Simulation summary

magnesium gallate in R3m was studied in DFT (r2SCAN) (remark: signs depend on the cell's orientation), where its piezoelectric coefficient e15 equals 0.14 C m⁻², its piezoelectric coefficient e22 equals -0.30 C m⁻², its piezoelectric coefficient e31 equals 0.06 C m⁻² and its piezoelectric coefficient e33 equals -0.34 C m⁻².

Within DFT (r2SCAN), Ge$_{3}$S$_{4}$Sr in Pm (remark: signs depend on the cell's orientation) is found to have a piezoelectric coefficient e11 of -0.19 C m⁻², a piezoelectric coefficient e12 of -0.35 C m⁻², a piezoelectric coefficient e13 of -0.41 C m⁻², a piezoelectric coefficient e15 of -0.10 C m⁻², a piezoelectric coefficient e24 of 0.10 C m⁻² and a piezoelectric coefficient e26 of -0.25 C m⁻².

wurtzite-stannite Cu$_{2}$GeHgS$_{4}$ in Pmn2$_{1}$ was studied in DFT (r2SCAN) (remark: signs depend on the cell's orientation), where its piezoelectric coefficient e15 equals 0.26 C m⁻², its piezoelectric coefficient e24 equals 0.11 C m⁻², its piezoelectric coefficient e31 equals 0.21 C m⁻², its piezoelectric coefficient e32 equals 0.29 C m⁻² and its piezoelectric coefficient e33 equals -0.37 C m⁻².

Ca$_{3}$Hf$_{4}$O$_{12}$Sr in Pm was studied in DFT (r2SCAN) (remark: signs depend on the cell's orientation), where its piezoelectric coefficient e31 equals 0.03 C m⁻², its piezoelectric coefficient e32 equals 0.07 C m⁻², its piezoelectric coefficient e33 equals 0.04 C m⁻² and its piezoelectric coefficient e35 equals -0.19 C m⁻².

lithium zinc germanate in Pc was studied in DFT (r2SCAN) (remark: signs depend on the cell's orientation), where its piezoelectric coefficient e31 equals 0.02 C m⁻², its piezoelectric coefficient e32 equals -0.04 C m⁻², its piezoelectric coefficient e33 equals -0.01 C m⁻² and its piezoelectric coefficient e35 equals 0.30 C m⁻².

Ca$_{2}$CrO$_{7}$V in Cm was studied in r²SCAN+U and HSE06 (remark: signs depend on the cell's orientation), where its piezoelectric coefficient e31 equals 0.07 C m⁻², its piezoelectric coefficient e32 equals -0.04 C m⁻², its piezoelectric coefficient e33 equals -0.01 C m⁻² and its piezoelectric coefficient e35 equals -0.01 C m⁻².

O$_{24}$P$_{6}$V$_{3}$W in P1 was studied in r²SCAN+U and HSE06 (remark: signs depend on the cell's orientation), where its piezoelectric coefficient e31 equals -0.05 C m⁻², its piezoelectric coefficient e32 equals -0.03 C m⁻², its piezoelectric coefficient e33 equals 0.01 C m⁻², its piezoelectric coefficient e34 equals -0.10 C m⁻², its piezoelectric coefficient e35 equals -0.03 C m⁻² and its piezoelectric coefficient e36 equals 0.07 C m⁻².

Within r²SCAN+rVV10 and r²SCAN, MoSeTe in R3m (remark: signs depend on the cell's orientation) is found to have a piezoelectric coefficient e15 of -0.01 C m⁻², a piezoelectric coefficient e22 of -0.60 C m⁻², a piezoelectric coefficient e31 of -0.04 C m⁻² and a piezoelectric coefficient e33 of -0.23 C m⁻².